First-principles data

r2SCAN+rVV10 shifted to the HSE06 gap gives W2MoSe4S2 [P3m1] a static refractive index n(0) of 3.42, an ε$_{inf}$ of 11.7, a real refractive index (589 nm) of 4.22, a Δn (long-wavelength limit) of 0.735, a birefringence value (Δn) at λ = 589 nm of 1.497 and a direct absorption edge (α = 1 μm⁻¹) of 1.89 eV.
r2SCAN+rVV10 predicts that NaUBr$_4$ (sodium uranium bromide) [#12] has a 6d orbital population per U atom (occupied states) of 1.7, a 5f orbital population per U atom (occupied states) of 3.3, a VBM-referenced center of mass of the occupied U 5f partial DOS of -0.22 eV, a 4p orbital population per Br atom (occupied states) of 5.4 and a VBM-referenced center of mass of the occupied Br 4p partial DOS of -4.00 eV.